Simulation summary

At the DFT-r2SCAN level, β-zinc tetraborate shows a frequency of the highest phonon mode of 1355 cm⁻¹, a frequency of the uppermost LO branch as q → 0 of 1355 cm⁻¹, a ⟨ω$_{ph}$⟩ of 656 cm⁻¹, a Debye temperature θ$_D$ from the average phonon frequency of 1259 K, a widest gap in the phonon density of states of 0 cm⁻¹ and a zero-point vibrational energy (ZPVE) of 122.0 meV per atom.
According to DFT-r2SCAN, orthorhombic barium orthosilicate has a frequency of the highest phonon mode of 979 cm⁻¹, a frequency of the uppermost LO branch as q → 0 of 979 cm⁻¹, a ⟨ω$_{ph}$⟩ of 349 cm⁻¹, a Debye temperature θ$_D$ from the average phonon frequency of 670 K, a widest gap in the phonon density of states of 290 cm⁻¹ and a zero-point vibrational energy (ZPVE) of 65.0 meV per atom.
According to DFT-r2SCAN, monoclinic F$_6$PdPt (space group #14) has a frequency of the highest phonon mode of 611 cm⁻¹, a frequency of the uppermost LO branch as q → 0 of 611 cm⁻¹, a ⟨ω$_{ph}$⟩ of 291 cm⁻¹, a Debye temperature θ$_D$ from the average phonon frequency of 558 K, a widest gap in the phonon density of states of 183 cm⁻¹ and a zero-point vibrational energy (ZPVE) of 54.1 meV per atom.
At the r2SCAN+rVV10 level, tetragonal C$_{16}$H$_6$O$_{10}$Ti$_2$ (space group #98) shows a frequency of the highest phonon mode of 3209 cm⁻¹, a ⟨ω$_{ph}$⟩ of 888 cm⁻¹, a Debye temperature θ$_D$ from the average phonon frequency of 1703 K, a widest gap in the phonon density of states of 1537 cm⁻¹, a zero-point vibrational energy (ZPVE) of 165.1 meV per atom and a specific heat at constant volume at 298 K of 0.840 J/g·K.
At the r2SCAN+rVV10 level, C6H8MnN10O2 (space group Aea2) shows a frequency of the highest phonon mode of 3346 cm⁻¹, a frequency of the uppermost LO branch as q → 0 of 3346 cm⁻¹, a ⟨ω$_{ph}$⟩ of 1004 cm⁻¹, a Debye temperature θ$_D$ from the average phonon frequency of 1926 K, a widest gap in the phonon density of states of 1342 cm⁻¹ and a zero-point vibrational energy (ZPVE) of 186.7 meV per atom.
According to DFT-r2SCAN, rhombohedral CaGeO$_{12}$S$_3$ (space group #161) has a frequency of the highest phonon mode of 1378 cm⁻¹, a ⟨ω$_{ph}$⟩ of 521 cm⁻¹, a Debye temperature θ$_D$ from the average phonon frequency of 999 K, a widest gap in the phonon density of states of 165 cm⁻¹, a zero-point vibrational energy (ZPVE) of 96.8 meV per atom and a specific heat at constant volume at 298 K of 0.668 J/g·K.
According to DFT-r2SCAN, InNTi$_2$ MAX phase has a frequency of the highest phonon mode of 580 cm⁻¹, a ⟨ω$_{ph}$⟩ of 291 cm⁻¹, a Debye temperature θ$_D$ from the average phonon frequency of 558 K, a widest gap in the phonon density of states of 163 cm⁻¹, a zero-point vibrational energy (ZPVE) of 54.1 meV per atom and a specific heat at constant volume at 298 K of 0.368 J/g·K.
At the DFT-r2SCAN level, chalcopyrite copper indium diselenide (space group #122) (remark: may be too low, without LO-TO splitting) shows a frequency of the highest phonon mode of 217 cm⁻¹.
According to DFT-r2SCAN, beta-Li2SO4 (space group P21/c) has a frequency of the highest phonon mode of 1227 cm⁻¹, a frequency of the uppermost LO branch as q → 0 of 1227 cm⁻¹, a ⟨ω$_{ph}$⟩ of 507 cm⁻¹, a Debye temperature θ$_D$ from the average phonon frequency of 973 K, a widest gap in the phonon density of states of 330 cm⁻¹ and a zero-point vibrational energy (ZPVE) of 94.3 meV per atom.
According to r2SCAN+U, monoclinic FFeO$_3$Se (space group #14) has a frequency of the highest phonon mode of 864 cm⁻¹, a frequency of the uppermost LO branch as q → 0 of 854 cm⁻¹, a ⟨ω$_{ph}$⟩ of 354 cm⁻¹, a Debye temperature θ$_D$ from the average phonon frequency of 678 K, a widest gap in the phonon density of states of 29 cm⁻¹ and a zero-point vibrational energy (ZPVE) of 65.8 meV per atom.
According to DFT-r2SCAN, tetragonal NiPt$_3$ (space group #123) has a frequency of the highest phonon mode of 247 cm⁻¹, a ⟨ω$_{ph}$⟩ of 139 cm⁻¹, a Debye temperature θ$_D$ from the average phonon frequency of 268 K, a widest gap in the phonon density of states of 0 cm⁻¹, a zero-point vibrational energy (ZPVE) of 25.9 meV per atom and a specific heat at constant volume at 298 K of 0.148 J/g·K.
According to DFT-r2SCAN, LaRhIn (space group P-62m) has a frequency of the highest phonon mode of 179 cm⁻¹, a ⟨ω$_{ph}$⟩ of 96 cm⁻¹, a Debye temperature θ$_D$ from the average phonon frequency of 184 K, a widest gap in the phonon density of states of 11 cm⁻¹, a zero-point vibrational energy (ZPVE) of 17.9 meV per atom and a specific heat at constant volume at 298 K of 0.206 J/g·K.
At the DFT-r2SCAN level, orthorhombic lanthanum niobate (space group #36) shows a frequency of the highest phonon mode of 866 cm⁻¹ and a frequency of the uppermost LO branch as q → 0 of 838 cm⁻¹.
At the DFT-r2SCAN level, CsV3O6(SeO3)2 (space group P63) shows a frequency of the highest phonon mode of 978 cm⁻¹, a frequency of the uppermost LO branch as q → 0 of 974 cm⁻¹, a ⟨ω$_{ph}$⟩ of 392 cm⁻¹, a Debye temperature θ$_D$ from the average phonon frequency of 752 K, a widest gap in the phonon density of states of 123 cm⁻¹ and a zero-point vibrational energy (ZPVE) of 73.0 meV per atom.